Within r²SCAN+rVV10 shifted to the HSE06 gap, ZnRuCl$_{6}$ (C2/m) is found to have a static refractive index n(0) of 2.22, an electronic part of the relative permittivity (ε$_{el}$) of 4.93, a real part of the complex refractive index at 589 nm of 2.47, a birefringence Δn at long wavelengths of 0.374, an optical anisotropy Δn (589 nm) of 0.614 and a direct absorption edge (α = 1 μm⁻¹) of 2.26 eV.